Computed values

r2SCAN predicts that BaSrN2Cl (P-1) has a volume of the conventional unit cell (Z = 2) of 217.1 Å³ and a volume per atom of 21.71 Å³.

r2SCAN gives K6PaO6 (R-3) a unit cell volume (hexagonal axes) of 755.4 Å³ and a number of atoms in the cell of 39.